Calculated properties

According to rigid-ion Morse (force field), monoclinic ZrTiO4 (zirconium titanate) [C2] has a unit cell volume of 630.0 Å³, a number of atoms in the cell of 24 and a volume per atom of 26.25 Å³.
According to MACE-MPA-0 (machine-learned potential), tetragonal Sn5Se4Te [I4/mmm] has a unit cell volume of 573.5 Å³ and a number of formula units Z of 2.
According to r2SCAN+rVV10, Te2Se2O3 [P212121] has a unit cell volume (56 atoms) of 1156 Å³.
According to PBEsol, tetragonal TiCoNiAl [P4mm] has a volume of the unit cell (Z = 1) of 49.06 Å³.